DFT results

Compound & Space group & Theory & Result \\
\hline
C1 Mo4 & P2/m & r2SCAN & cell volume V 69.45 Å³; number of atoms in the cell 5 \\
germanium antimonide (GeSb) & R$\bar{3}$m & r2SCAN+rVV10 & cell volume V (hexagonal axes, Z = 6) 350.0 Å³ \\
TlAcCl4 & Pnma & r2SCAN+rVV10 & cell volume V (Z = 4) 677.8 Å³; volume per atom 28.24 Å³ \\
Cd2 H6 Ru1 & R$\bar{3}$ & r2SCAN+rVV10 & cell volume V (hexagonal axes) 244.6 Å³; number of formula units Z 3 \\
Bi1 Cu2 Sn4 & R$\bar{3}$m & r2SCAN & cell volume V (hexagonal axes) 504.3 Å³; number of formula units Z 3; volume per atom 24.02 Å³ \\
Cu1 Pd4 V2 & Immm & r2SCAN & cell volume V 197.3 Å³; number of atoms in the cell 14 \\
zinc-blende SiGe & F-43m & CHGNet 0.3.0 (machine-learned potential) & cell volume V 177.0 Å³; number of atoms in the cell 8 \\
Mo6 Ti1 W4 Zr1 & C2/m & r2SCAN & cell volume V 386.9 Å³; number of formula units Z 2 \\
La4 N2 Te3 & Pnnm & HSE06 & cell volume V 540.4 Å³; number of formula units Z 2 \\
La2 Te1 & I4/mmm & r2SCAN+rVV10 & cell volume V 381.1 Å³; number of formula units Z 4; volume per atom 31.76 Å³ \\
Se1 Te1 W1 & P$\bar{6}$m2 & PBE+D3(BJ) & cell volume V (6 atoms) 131.8 Å³ \\
O6 Si2 Ti1 & C2 & rigid-ion Morse (force field) & cell volume V 258.4 Å³; number of formula units Z 2 \\